## rhombohedral strontium selenide (Sr4Se3) (R-3m)
r2SCAN+rVV10 results
lattice strain on going from bulk to free-standing monolayer: -0.7 %
basal spacing of the crystal: 14.43 Å
nearest atom-pair distance across the interlayer gap: 4.35 Å